Calculated properties

[DFT (PBEsol)] magnesium zinc tin antimonide MgZnSn2Sb4 (I-4, #82): unit-cell volume (16 atoms) = 523.5 Å³
[BEEF-vdW] Zr2Co2Sn (P4/mbm): volume of the conventional unit cell (Z = 2) = 171.6 Å³
[r2SCAN meta-GGA] bismuth gallium oxide BiGaO3 (Amm2, #38): volume of the unit cell = 137.6 Å³, number of formula units Z = 2, volume per atom = 13.76 Å³
[r2SCAN meta-GGA] PbThMo10Re2Se6S10 (P-1, #2): cell volume V = 588.3 Å³, number of atoms in the cell = 30
[HSEsol] Ba2La2SbAs (Cmcm, #63): cell volume V = 838.9 Å³, number of formula units Z = 4
[r2SCAN meta-GGA] ScZr2Zn intermetallic (I-4m2, #119): unit cell volume (Z = 2) = 164.6 Å³
[DFT (PBEsol)] Cd2SeS (Cmmm, #65): volume of the conventional unit cell = 446.0 Å³, number of formula units Z = 4
[MACE-MPA-0 (machine-learned potential)] BaMnPbBi intermetallic (Imm2, #44): unit cell volume = 535.8 Å³, number of formula units Z = 4, volume per atom = 33.49 Å³
[r2SCAN meta-GGA] Ca6MgCu2 intermetallic (Immm, #71): cell volume V = 1123 Å³, number of formula units Z = 4
[r2SCAN+rVV10] SrCaSnGeSe4 (P-1, #2): unit-cell volume = 653.7 Å³, number of formula units Z = 3
[PET-OMAD-S (machine-learned potential)] CSi3 (Pmma, #51): unit cell volume (8 atoms) = 121.1 Å³, volume per atom = 15.14 Å³
[HSE06 hybrid DFT] Ag3F2 (R-3): unit-cell volume (hexagonal axes) = 519.9 Å³, number of atoms in the cell = 30
[r2SCAN+rVV10] NaBi2 (Cmmm): unit cell volume = 348.8 Å³, number of atoms in the cell = 12
[r2SCAN meta-GGA] ZnPdNiIn (F-43m): unit cell volume = 234.8 Å³, number of formula units Z = 4, volume per atom = 14.67 Å³
[r2SCAN meta-GGA] Ag2SnS2Te (Imm2): volume of the unit cell (Z = 2) = 327.2 Å³
[DFT (PBEsol)] MnCo3Fe6Ni6 (I4mm): unit cell volume (Z = 2) = 340.9 Å³
[DFT (PBEsol)] Ti2VCN2 (Imm2): unit-cell volume (12 atoms) = 110.0 Å³, volume per atom = 9.165 Å³
[EAM (force field)] Pt7Al intermetallic (Fm-3m, #225): unit-cell volume (32 atoms) = 481.1 Å³
[r2SCAN meta-GGA] ScHfRhIr intermetallic (F-43m, #216): unit cell volume (16 atoms) = 271.5 Å³
[r2SCAN meta-GGA] rubidium telluride Rb3Te (Pnma, #62): cell volume V (Z = 4) = 901.1 Å³, volume per atom = 56.32 Å³
[rev-vdW-DF2] Sn3GeO4 (Cm, #8): unit-cell volume = 274.7 Å³, number of atoms in the cell = 16, volume per atom = 17.17 Å³
[LAK] B2 AlIr (Pm-3m, #221): unit cell volume = 27.06 Å³, number of formula units Z = 1
[DFT (PBEsol)] InAl3P3N (Pmm2, #25): unit cell volume (Z = 1) = 146.2 Å³
[r2SCAN+U] double perovskite CaFeTi2O6: unit-cell volume (40 atoms) = 426.0 Å³